At the SevenNet-l3i5 (machine-learned potential) level, GaBP2 (P3m1) (-1% biaxial strain in the (0001) plane) shows an energy relative to the unstrained cell of 1.690 meV/atom and a mean in-plane stress, positive in tension of -1.735 GPa.
According to PET-OMat-S (machine-learned potential), rhombohedral TiSiC<sub>2</sub> (#160) (uniaxial ε_[1-100] = +2%, ε<sub>⊥</sub> = 0) has an energy relative to the unstrained cell of 4.385 meV/atom and a uniaxial stress, positive in tension of 5.952 GPa.
According to WC, rock-salt NaBr (Fm-3m) (-2% uniaxial strain along [001]) has an energy relative to the unstrained cell of 1.518 meV/atom and a uniaxial stress, positive in tension of -0.932 GPa.
According to MACE-MPA-0 (machine-learned potential), antifluorite Na2S (Fm-3m) (-1.5% biaxial strain in the (110) plane) has an energy relative to the unstrained cell of 2.297 meV/atom and a mean in-plane stress, positive in tension of -1.055 GPa.